First-principles data

Compound	Space group	Theory	Result
Sn<sub>2</sub>AuPdBa	P4/nmm	DFT (r2SCAN)	maximum ρλ over the transport axes 58.6 ×10⁻¹⁶ Ω m²
Au<sub>4</sub>CuBa<sub>7</sub>	Cm	DFT (r2SCAN)	maximum ρλ over the transport axes 53.8 ×10⁻¹⁶ Ω m²
Ru<sub>4</sub>MnV<sub>5</sub>	P4/mmm	DFT (r2SCAN)	maximum ρλ over the transport axes 15.1 ×10⁻¹⁶ Ω m²; degree of transport spin polarisation 32 %
Zn3Ga3Al	R-3	DFT (r2SCAN)	maximum ρλ over the transport axes 8.74 ×10⁻¹⁶ Ω m²
InZn<sub>3</sub>Sc<sub>2</sub>	Fmmm	DFT (r2SCAN)	maximum ρλ over the transport axes 19.3 ×10⁻¹⁶ Ω m²; degree of transport spin polarisation -8 %
Pd<sub>2</sub>LuSi<sub>2</sub>	I4/mmm	DFT (r2SCAN)	maximum ρλ over the transport axes 14.3 ×10⁻¹⁶ Ω m²
Al<sub>9</sub>PtCa	P6<sub>3</sub>/mmc	DFT (r2SCAN)	maximum ρλ over the transport axes 21.1 ×10⁻¹⁶ Ω m²
Al<sub>2</sub>CuPd<sub>8</sub>	C2/m	DFT (r2SCAN)	maximum ρλ over the transport axes 16.9 ×10⁻¹⁶ Ω m²
Sn<sub>4</sub>AlAu<sub>5</sub>	P-1	DFT (r2SCAN)	maximum ρλ over the transport axes 12.7 ×10⁻¹⁶ Ω m²
Ca5MgAg4	P4/mmm	DFT (r2SCAN)	maximum ρλ over the transport axes 14.2 ×10⁻¹⁶ Ω m²
Y<sub>6</sub>P<sub>3</sub>SeS<sub>2</sub>	C2/m	DFT (r2SCAN)	maximum ρλ over the transport axes 21.7 ×10⁻¹⁶ Ω m²
CaAg<sub>2</sub>TlF<sub>8</sub>	P2/m	DFT (r2SCAN)	maximum ρλ over the transport axes 363 ×10⁻¹⁶ Ω m²; degree of transport spin polarisation -100 %
GaZn<sub>8</sub>Mg<sub>3</sub>	R3m	DFT (r2SCAN)	maximum ρλ over the transport axes 14.0 ×10⁻¹⁶ Ω m²
AlZn<sub>4</sub>Ca<sub>2</sub>Ge<sub>3</sub>	P-4m2	DFT (r2SCAN)	maximum ρλ over the transport axes 163 ×10⁻¹⁶ Ω m²
Sc3PdS	Cmcm	DFT (r2SCAN)	maximum ρλ over the transport axes 51.3 ×10⁻¹⁶ Ω m²
Au<sub>5</sub>Ca<sub>6</sub>Sb	Immm	DFT (r2SCAN)	maximum ρλ over the transport axes 28.8 ×10⁻¹⁶ Ω m²